| crystal | symmetry | functional | total-energy difference E − E(ordered P21/m) [meV per atom] |
|---|---|---|---|
| Mo2SSe3 | Pmn21 | rev-vdW-DF2 | 0.143 |